Simulation summary

Al6Cd4Te13 in I-43m, #217 by r2SCAN+rVV10 -> net magnetic moment 0.00 μB/formula unit
Fe21WVC6 in F-43m, #216 by DFT (PBE) (remark: another spin order may be lower) -> total spin moment 35.15 μB per formula unit